Calculated properties

Bi2O5S in P1, triclinic | DFT-r2SCAN (remark: signs depend on the cell's orientation) | second-harmonic generation coefficient d11 9.05 pm/V | second-harmonic generation coefficient d22 -6.94 pm/V | second-harmonic generation coefficient d31 -3.00 pm/V | second-harmonic generation coefficient d12 2.44 pm/V | second-harmonic generation coefficient d23 1.34 pm/V | second-harmonic generation coefficient d13 1.28 pm/V
NbRhSn in F-43m | DFT-r2SCAN (remark: signs depend on the cell's orientation) | second-harmonic generation coefficient d14 174 pm/V
CuBi2AgO2S2 in P-4m2, tetragonal | DFT-r2SCAN (remark: signs depend on the cell's orientation) | second-harmonic generation coefficient d31 9.33 pm/V
wurtzite aluminum monophosphide in P63mc, hexagonal | DFT-r2SCAN (remark: signs depend on the cell's orientation) | second-harmonic generation coefficient d33 15.9 pm/V | second-harmonic generation coefficient d31 -7.06 pm/V
Ba5As2O2 in Ima2, orthorhombic | DFT-r2SCAN (remark: signs depend on the cell's orientation) | second-harmonic generation coefficient d33 32.8 pm/V | second-harmonic generation coefficient d31 12.2 pm/V | second-harmonic generation coefficient d32 1.74 pm/V
chalcopyrite ZnSnP2 in I-42d | DFT-r2SCAN (remark: signs depend on the cell's orientation) | second-harmonic generation coefficient d14 83.7 pm/V
HfAg2BaSe4 in I222, orthorhombic | DFT-r2SCAN (remark: signs depend on the cell's orientation) | second-harmonic generation coefficient d14 16.1 pm/V
CuYTe2 in P3m1, trigonal | DFT-r2SCAN (remark: signs depend on the cell's orientation) | second-harmonic generation coefficient d33 -57.8 pm/V | second-harmonic generation coefficient d22 50.9 pm/V | second-harmonic generation coefficient d31 -18.4 pm/V
AsTeS2 in P1, triclinic | DFT-r2SCAN (remark: signs depend on the cell's orientation) | second-harmonic generation coefficient d22 -60.8 pm/V | second-harmonic generation coefficient d33 -27.8 pm/V | second-harmonic generation coefficient d32 -27.4 pm/V | second-harmonic generation coefficient d23 13.4 pm/V | second-harmonic generation coefficient d13 -13.1 pm/V | second-harmonic generation coefficient d11 -11.5 pm/V